Calculated properties

Interstitial H in amorphous SiO2 (mean over sites, Fermi level at the valence band's top, against H2 molecules) was studied in r²SCAN (remark: the same calculation in HSE06 failed its lab check; a learned potential made the glass), where its ΔE_f (charge state +1) equals -2.00 eV, its ΔE_f (charge state 0) equals 2.12 eV and its ΔE_f (charge state -1) equals 5.36 eV. Within r²SCAN, a substitutional fluorine impurity at the nitrogen site in non-crystalline Hf2Si2N2O5 (averaged over sites, E_F = E_VBM, relative to F2 and N2 molecules) (remark: the same calculation in HSE06 failed its lab check in oxides; a learned potential made the glass) is found to have a ΔE_f (charge state +2) of -5.27 eV, a ΔE_f (charge state +1) of -2.98 eV, a ΔE_f (charge state 0) of -1.12 eV and a ΔE_f (charge state -1) of 2.19 eV. A substitutional germanium impurity at the silicon site in non-crystalline Si2N2O (average over sites, E_F = E_VBM, μ_Ge and μ_Si from the elemental phases) was studied in r²SCAN (remark: the same calculation in HSE06 failed its lab check in oxides; a learned potential made the glass), where its ΔE_f (charge state +1) equals 3.15 eV, its ΔE_f (charge state 0) equals 3.06 eV, its ΔE_f (charge state -1) equals 6.23 eV and its ΔE_f (charge state -2) equals 8.46 eV. F on O's site in amorphous SnO2 (mean over sites, Fermi level at the valence band's top, against F2 molecules and O2 molecules) was studied in r²SCAN (remark: the same calculation in HSE06 failed its lab check; a learned potential made the glass; only 1 of 6 sites gave a value), where its ΔE_f (charge state 0) equals -0.47 eV. A substitutional lead impurity at the aluminum site in non-crystalline Zr2Al2O7 (Δμ_Pb = Δμ_Al = 0 (each vs its fcc crystal), E_F − E_VBM = 0, site average) was studied in r²SCAN (remark: the same calculation in HSE06 failed its lab check; a learned potential made the glass), where its ΔE_f (charge state +1) equals 5.41 eV, its ΔE_f (charge state 0) equals 7.18 eV and its ΔE_f (charge state -1) equals 8.32 eV. Ce on La's site in amorphous La2Si2O7 (mean over sites, Fermi level at the valence band's top, against fcc Ce and double hcp La) was studied in r²SCAN (remark: the same calculation in HSE06 failed its lab check; a learned potential made the glass), where its ΔE_f (charge state +1) equals -1.64 eV, its ΔE_f (charge state 0) equals 0.20 eV and its ΔE_f (charge state -1) equals 4.49 eV. Within HSE06, a missing oxygen atom in non-crystalline ZnSnO3 (averaged over sites, E_F = E_VBM, relative to O2 molecules) (remark: this method failed its lab check; a learned potential made the glass; only 3 of 6 sites gave a value; the carrier often lies away from the defect) is found to have a ΔE_f (charge state -2) of 9.63 eV. Within RPA+ on r²SCAN's orbitals, a neutral missing iodine atom in rock-salt KI (q=0, unpaired electrons: 1) (remark: this method missed its lab check) is found to have a formation energy relative to ½ I2(g) of 4.18 eV. H on O's site in amorphous WO3 (mean over sites, Fermi level at the valence band's top, against H2 molecules and O2 molecules) was studied in r²SCAN (remark: the same calculation in HSE06 failed its lab check; a learned potential made the glass), where its ΔE_f (charge state +1) equals 1.34 eV, its ΔE_f (charge state 0) equals 3.89 eV and its ΔE_f (charge state -1) equals 6.66 eV.